Computed values

compound  space group  functional  remark  B/G ratio  compressional wave velocity [km s⁻¹]  shear wave velocity [km s⁻¹]  average speed of sound [km s⁻¹]  Debye characteristic temperature [K]  κ_min [W/(m K)]
Hf2Ti3Cu2  R3m, no. 160  r2SCAN meta-GGA  metallic, and in good metals electrons carry most of the heat  2.73  4.59  2.28  2.55  296  0.77
BaCaAg2  P4/mmm, no. 123  r2SCAN meta-GGA  metallic, and in good metals electrons carry most of the heat  2.23  2.98  1.58  1.76  170  0.36
Sr2PtAu  Amm2, no. 38  r2SCAN meta-GGA  metallic, and in good metals electrons carry most of the heat  2.11  3.11  1.68  1.87  184  0.39
Zr5Al3P  P63/mcm, no. 193  r2SCAN meta-GGA  metallic, and in good metals electrons carry most of the heat  1.67  6.09  3.52  3.90  429  0.99
InAl4Te7  Pmn21  r2SCAN+rVV10  -  1.58  2.82  1.65  1.83  168  0.32
SmBi2O4Cl  P4/mmm  r2SCAN meta-GGA  -  2.01  3.93  2.15  2.40  277  0.69
PtInGe  C2/m  r2SCAN meta-GGA  metallic, and in good metals electrons carry most of the heat  2.30  4.01  2.10  2.35  262  0.64
Er2Al3Ge4  Cmce, no. 64  r2SCAN meta-GGA  metallic, and in good metals electrons carry most of the heat  1.87  4.57  2.55  2.84  318  0.76
SrIn2Sn2  R-3m  r2SCAN meta-GGA  metallic, and in good metals electrons carry most of the heat  2.92  2.89  1.40  1.58  151  0.33
Rb7EuFe6O2(PO4)8  P-1, no. 2  r2SCAN+U  -  2.11  4.70  2.54  2.83  343  0.90
Ag2SnSiS4  Pmn21, no. 31  r2SCAN meta-GGA  -  3.21  3.78  1.77  2.00  210  0.51
LaMgPdCu  R3m, no. 160  r2SCAN meta-GGA  metallic, and in good metals electrons carry most of the heat  2.59  3.93  1.98  2.22  238  0.57
Ni2Fe3W(PO4)6  R3  r2SCAN+U  -  2.45  7.50  3.86  4.32  561  1.6
RbTl2Ga3F12  R-3m, no. 166  r2SCAN meta-GGA  -  2.24  3.22  1.70  1.90  227  0.59
Ba4Te3Se  Cmmm  r2SCAN+rVV10  -  1.73  3.45  1.97  2.19  188  0.34
SrNbRuAs2  I-4m2  r2SCAN meta-GGA  metallic, and in good metals electrons carry most of the heat  4.34  4.10  1.72  1.95  209  0.55
BaP8  P-1, no. 2  r2SCAN meta-GGA  -  1.45  5.02  3.01  3.33  351  0.77
BaCa8  I4/mmm, no. 139  r2SCAN meta-GGA  -  1.90  3.82  2.12  2.36  197  0.35
Nb4AlC2Sb  P-6m2  r2SCAN meta-GGA  metallic, and in good metals electrons carry most of the heat  1.68  6.59  3.80  4.22  506  1.3
La6GaSi2  Immm, no. 71  r2SCAN meta-GGA  metallic, and in good metals electrons carry most of the heat  1.87  3.52  1.97  2.19  209  0.43
Y2MnGa8  P4/mmm, no. 123  r2SCAN meta-GGA  metallic, and in good metals electrons carry most of the heat  1.55  4.60  2.71  3.00  338  0.80
Sc6IrSb2  P-62m, no. 189  r2SCAN meta-GGA  metallic, and in good metals electrons carry most of the heat  2.21  4.79  2.55  2.85  300  0.69
Am2Ti2O5S2  I4/mmm, no. 139  r2SCAN meta-GGA  -  2.11  5.54  2.98  3.33  399  1.0
BaMg11Au  C2/m, no. 12  r2SCAN meta-GGA  metallic, and in good metals electrons carry most of the heat  1.84  4.58  2.57  2.86  295  0.65
Sc2NiIn8  P4/mmm  r2SCAN meta-GGA  metallic, and in good metals electrons carry most of the heat  2.63  3.81  1.91  2.15  229  0.55
Ca2Au3Zn2  C2/m, no. 12  r2SCAN meta-GGA  metallic, and in good metals electrons carry most of the heat  3.44  3.25  1.49  1.68  182  0.46
MgScGaS4  Imma, no. 74  r2SCAN meta-GGA  -  2.03  6.59  3.59  4.01  438  1.0
lutetium oxyiodide  P4/nmm, no. 129  r2SCAN+rVV10  -  1.50  3.10  1.84  2.04  215  0.47
Ti2Mn4Al3  P-3m1, no. 164  r2SCAN meta-GGA  metallic, and in good metals electrons carry most of the heat  1.36  5.91  3.60  3.98  489  1.2
TmZn3  Pnma, no. 62  r2SCAN meta-GGA  metallic, and in good metals electrons carry most of the heat  1.76  4.17  2.37  2.64  303  0.74
weberite (Na2MgAlF7)  -  r2SCAN meta-GGA  -  1.58  6.64  3.89  4.31  567  1.6
Zr3Fe8Ir  R3m, no. 160  r2SCAN meta-GGA  metallic, and in good metals electrons carry most of the heat  1.84  5.56  3.12  3.47  426  1.1